DFT results

At the r²SCAN level, Hf2Ta3Ga4 intermetallic (P21/c, #14) shows a number of 5d electrons per hafnium atom in filled states of 3.0, an occupied Hf 5d band center relative to the Fermi level of -1.93 eV, a number of 5d electrons per tantalum atom in filled states of 4.0, an occupied Ta 5d band center relative to the Fermi level of -1.94 eV, a number of 4s electrons per gallium atom in filled states of 1.0 and an occupied Ga 4s band center relative to the Fermi level of -7.03 eV.
At the r2SCAN+rVV10 level, C12H13N3O6 (P21) shows a number of 2p electrons per carbon atom in filled states of 2.7, an occupied C 2p band center relative to the valence band maximum of -5.05 eV, a number of 1s electrons per hydrogen atom in filled states of 0.6, an occupied H 1s band center relative to the valence band maximum of -5.70 eV, a number of 2p electrons per oxygen atom in filled states of 4.6 and an occupied O 2p band center relative to the valence band maximum of -3.62 eV.
At the r²SCAN level, Sr2Au4Zn3Sn intermetallic (P-4m2, #115) shows a number of 5d electrons per gold atom in filled states of 9.8, an occupied Au 5d band center relative to the Fermi level of -4.87 eV, a number of 3d electrons per zinc atom in filled states of 10, an occupied Zn 3d band center relative to the Fermi level of -7.53 eV, a number of 5s electrons per tin atom in filled states of 1.7 and an occupied Sn 5s band center relative to the Fermi level of -7.50 eV.
According to r²SCAN, Ti2CrGa (P4/mmm) has a number of 3d electrons per titanium atom in filled states of 2.9, an occupied Ti 3d band center relative to the Fermi level of -1.56 eV, a number of 3d electrons per chromium atom in filled states of 5.2, an occupied Cr 3d band center relative to the Fermi level of -1.38 eV, a number of 4s electrons per gallium atom in filled states of 1.2 and an occupied Ga 4s band center relative to the Fermi level of -6.82 eV.
At the r²SCAN level, the manganese tungsten selenide Mn2WSe4 (P1, #1) shows a number of 5d electrons per tungsten atom in filled states of 5.0, an occupied W 5d band center relative to the Fermi level of -3.26 eV, a number of 3d electrons per manganese atom in filled states of 5.5, an occupied Mn 3d band center relative to the Fermi level of -3.27 eV, a number of 4p electrons per selenium atom in filled states of 4.5 and an occupied Se 4p band center relative to the Fermi level of -3.75 eV.
At the r²SCAN level, Sc3MoRu4 intermetallic (P4/mmm, #123) shows a number of 3d electrons per scandium atom in filled states of 1.8, an occupied Sc 3d band center relative to the Fermi level of -2.05 eV, a number of 4d electrons per molybdenum atom in filled states of 5.0, an occupied Mo 4d band center relative to the Fermi level of -3.45 eV, a number of 4d electrons per ruthenium atom in filled states of 7.4 and an occupied Ru 4d band center relative to the Fermi level of -2.31 eV.
At the r2SCAN+rVV10 level, ordered K0.5Na0.5MgSb (P4mm, #99) shows a number of 3p electrons per potassium atom in filled states of 6.0, an occupied K 3p band center relative to the valence band maximum of -14.27 eV, a number of 5s electrons per antimony atom in filled states of 1.8, an occupied Sb 5s band center relative to the valence band maximum of -8.50 eV, a number of 5p electrons per antimony atom in filled states of 4.9 and an occupied Sb 5p band center relative to the valence band maximum of -1.53 eV.
According to r2SCAN+rVV10, Ba3RhBi intermetallic (Pm-3m, #221) has a number of 6p electrons per bismuth atom in filled states of 4.7 and an occupied Bi 6p band center relative to the Fermi level of -1.41 eV.
According to r²SCAN, the vanadium manganese boride VMnB (P-62m, #189) has a number of 3d electrons per vanadium atom in filled states of 3.9, an occupied V 3d band center relative to the Fermi level of -2.41 eV, a number of 3d electrons per manganese atom in filled states of 5.9, an occupied Mn 3d band center relative to the Fermi level of -2.03 eV, a number of 2p electrons per boron atom in filled states of 2.7 and an occupied B 2p band center relative to the Fermi level of -3.65 eV.
According to r²SCAN, In4Ga3Sn (Pc) has a number of 4p electrons per gallium atom in filled states of 2.0, an occupied Ga 4p band center relative to the Fermi level of -3.60 eV, a number of 5s electrons per tin atom in filled states of 1.4, an occupied Sn 5s band center relative to the Fermi level of -6.70 eV, a number of 5p electrons per tin atom in filled states of 2.4 and an occupied Sn 5p band center relative to the Fermi level of -3.17 eV.
At the r2SCAN+rVV10 level, the barium palladium antimonide BaPd2Sb (Pmmn, #59) shows a number of 5p electrons per antimony atom in filled states of 3.9 and an occupied Sb 5p band center relative to the Fermi level of -3.26 eV.
According to r2SCAN+U, the cerium manganese chromium oxide CeMn3Cr4O12 (Im-3, #204) has a number of 3d electrons per chromium atom in filled states of 4.1, an occupied Cr 3d band center relative to the valence band maximum of -3.70 eV, a number of 2p electrons per oxygen atom in filled states of 5.0 and an occupied O 2p band center relative to the valence band maximum of -4.89 eV.
According to r²SCAN, CaZn6Ga2 intermetallic (P4/mmm, #123) has a number of 3d electrons per zinc atom in filled states of 10, an occupied Zn 3d band center relative to the Fermi level of -7.88 eV, a number of 4s electrons per gallium atom in filled states of 1.4, an occupied Ga 4s band center relative to the Fermi level of -6.91 eV, a number of 4p electrons per gallium atom in filled states of 3.3 and an occupied Ga 4p band center relative to the Fermi level of -3.08 eV.
According to r²SCAN, CmBS3 (Pna21) has a Cm 6d electron count per atom (filled states) of 1.8, a Cm 5f electron count per atom (filled states) of 7.1, a centre of the filled Cm 5f band with respect to the valence band maximum of -2.55 eV, a number of 2p electrons per boron atom in filled states of 2.2, a number of 3p electrons per sulfur atom in filled states of 4.5 and an occupied S 3p band center relative to the valence band maximum of -2.38 eV.
According to r²SCAN, cesium beryllium borate fluoride (R32, #155) has a number of 2p electrons per fluorine atom in filled states of 5.7 and an occupied F 2p band center relative to the valence band maximum of -1.87 eV.
According to r²SCAN, the hafnium aluminum nitride Hf6Al2N (Fm-3m, #225) has a number of 5d electrons per hafnium atom in filled states of 3.0, an occupied Hf 5d band center relative to the Fermi level of -1.84 eV, a number of 3p electrons per aluminum atom in filled states of 2.4, an occupied Al 3p band center relative to the Fermi level of -2.43 eV, a number of 2p electrons per nitrogen atom in filled states of 4.1 and an occupied N 2p band center relative to the Fermi level of -5.11 eV.
According to r²SCAN, Sc3Ir intermetallic (Pnma, #62) has a number of 3d electrons per scandium atom in filled states of 1.8, an occupied Sc 3d band center relative to the Fermi level of -1.80 eV, a number of 5d electrons per iridium atom in filled states of 8.1 and an occupied Ir 5d band center relative to the Fermi level of -3.17 eV.
At the r²SCAN level, AlAs2NaO7 (P21/c, #14) shows a number of 3p electrons per aluminum atom in filled states of 0.7, an occupied Al 3p band center relative to the valence band maximum of -4.64 eV, a number of 4s electrons per arsenic atom in filled states of 0.5, an occupied As 4s band center relative to the valence band maximum of -8.96 eV, a number of 4p electrons per arsenic atom in filled states of 1.2 and an occupied As 4p band center relative to the valence band maximum of -5.06 eV.
At the r²SCAN level, Hf2Zn3Ga3 intermetallic (Pmmm, #47) shows a number of 4p electrons per gallium atom in filled states of 2.5 and an occupied Ga 4p band center relative to the Fermi level of -3.72 eV.
At the r2SCAN+rVV10 level, C3H3F3LiNO3S (P21/c) shows a number of 1s electrons per hydrogen atom in filled states of 0.6, an occupied H 1s band center relative to the valence band maximum of -4.02 eV, a number of 3p electrons per sulfur atom in filled states of 1.4, an occupied S 3p band center relative to the valence band maximum of -5.57 eV, a number of 2p electrons per fluorine atom in filled states of 5.1 and an occupied F 2p band center relative to the valence band maximum of -5.04 eV.
At the r²SCAN level, PRhTe (Pca21, #29) shows a number of 4d electrons per rhodium atom in filled states of 8.2, an occupied Rh 4d band center relative to the valence band maximum of -2.85 eV, a number of 3p electrons per phosphorus atom in filled states of 3.4, an occupied P 3p band center relative to the valence band maximum of -3.59 eV, a number of 5s electrons per tellurium atom in filled states of 1.8 and an occupied Te 5s band center relative to the valence band maximum of -11.82 eV.
According to r²SCAN, Y4Ni2InGe4 (C2/m) has a number of 5p electrons per indium atom in filled states of 2.1, an occupied In 5p band center relative to the Fermi level of -2.88 eV, a number of 4s electrons per germanium atom in filled states of 1.3, an occupied Ge 4s band center relative to the Fermi level of -8.96 eV, a number of 4p electrons per germanium atom in filled states of 3.1 and an occupied Ge 4p band center relative to the Fermi level of -2.93 eV.
According to r²SCAN, SrCaMgGa intermetallic (F-43m, #216) has a number of 4s electrons per gallium atom in filled states of 1.7, an occupied Ga 4s band center relative to the Fermi level of -5.62 eV, a number of 4p electrons per gallium atom in filled states of 3.5 and an occupied Ga 4p band center relative to the Fermi level of -1.11 eV.
According to r²SCAN, LaSc3Pt2 intermetallic (Pmc21, #26) has a number of 5d electrons per platinum atom in filled states of 8.9 and an occupied Pt 5d band center relative to the Fermi level of -3.80 eV.
According to r²SCAN, Cs2B4O5(OH)4·H2O (P-1, #2) has a number of 5p electrons per cesium atom in filled states of 6.0, an occupied Cs 5p band center relative to the valence band maximum of -5.92 eV, a number of 1s electrons per hydrogen atom in filled states of 0.4, an occupied H 1s band center relative to the valence band maximum of -6.27 eV, a number of 2p electrons per boron atom in filled states of 1.1 and an occupied B 2p band center relative to the valence band maximum of -4.75 eV.
At the r²SCAN level, Cr3N2 (I4/mmm) shows a number of 3d electrons per chromium atom in filled states of 4.6, an occupied Cr 3d band center relative to the Fermi level of -2.63 eV, a number of 2p electrons per nitrogen atom in filled states of 4.2 and an occupied N 2p band center relative to the Fermi level of -5.10 eV.
According to r2SCAN+rVV10, C7H12N2O3 (P-1) has a number of 2p electrons per carbon atom in filled states of 2.7, an occupied C 2p band center relative to the valence band maximum of -5.35 eV, a number of 1s electrons per hydrogen atom in filled states of 0.7, an occupied H 1s band center relative to the valence band maximum of -5.96 eV, a number of 2p electrons per oxygen atom in filled states of 4.8 and an occupied O 2p band center relative to the valence band maximum of -3.00 eV.
According to r2SCAN+rVV10, C21H17NO (Pc, #7) has a number of 2p electrons per nitrogen atom in filled states of 3.1 and an occupied N 2p band center relative to the valence band maximum of -4.46 eV.
According to r2SCAN+rVV10, the francium radium iodide Fr2RaI4 (C2/m, #12) has a number of 5p electrons per iodine atom in filled states of 5.7 and an occupied I 5p band center relative to the valence band maximum of -0.89 eV.
According to r2SCAN+U, the strontium iron americium oxide Sr2FeAmO6 (Fm-3m, #225) has a number of 2p electrons per oxygen atom in filled states of 5.0 and an occupied O 2p band center relative to the valence band maximum of -2.85 eV.
At the r²SCAN level, Y3Sc intermetallic (P63/mmc, #194) shows a number of 4d electrons per yttrium atom in filled states of 2.1, an occupied Y 4d band center relative to the Fermi level of -1.03 eV, a number of 3d electrons per scandium atom in filled states of 1.6 and an occupied Sc 3d band center relative to the Fermi level of -0.85 eV.
At the r²SCAN level, Y2PtGa3 (Cm) shows a number of 4p electrons per gallium atom in filled states of 2.3 and an occupied Ga 4p band center relative to the Fermi level of -2.93 eV.